Task: estimate the r2SCAN+rVV10 with HSE06 band edges result for monolayer InSe/VTe$_{2}$ (remark: this method failed a lab check: a barrier's change between two contacts, against spectra).
Answer: n-type Schottky barrier 0.781 eV and p-type Schottky barrier 1.63 eV

Q: What does r2SCAN with hybrid band edges give for the a-Hf$_{0.6}$La$_{0.4}$O$_{1.54}$N$_{0.17}$/GaN interface (remark: a learned potential made the glass; this method failed a lab check: barrier for electrons)?
A: The ΔE$_{c}$ (Hf$_{0.6}$La$_{0.4}$O$_{1.54}$N$_{0.17}$ relative to GaN) is 1.65 eV.

Q: What does r2SCAN+rVV10 with HSE06 band edges give for BaF$_{2}$(111) contacted by TiN(100), lattice match 3 (remark: this method failed a lab check: a barrier's change between two metals on one substrate)?
A: The n-type Schottky barrier is 1.47 eV and the p-type Schottky barrier is 7.37 eV.

Q: What does r2SCAN with HSE06 band edges give for a Rh$_{3}$Se$_{8}$/3C-SiC(110) Schottky junction (remark: this method failed its lab check)?
A: The n-type Schottky barrier is 0.57 eV and the p-type Schottky barrier is 1.65 eV.